First-principles data

At the r²SCAN level, BaSr<sub>2</sub>Ge<sub>3</sub>O<sub>9</sub> (space group P-1, No. 2) shows a C<sub>V</sub> at 50 K of 66 J/(mol K), a C<sub>V</sub> at 100 K of 147 J/(mol K), a C<sub>V</sub> at 200 K of 240 J/(mol K), a C<sub>V</sub> at 298 K of 288 J/(mol K), a C<sub>V</sub> at 600 K of 345 J/(mol K) and a C<sub>V</sub> at 1000 K of 363 J/(mol K).

According to PBEsol+DMFT, IrPd (space group I4<sub>1</sub>/amd, No. 141) has an electronic specific-heat coefficient γ of 5.002 mJ/(mol K²).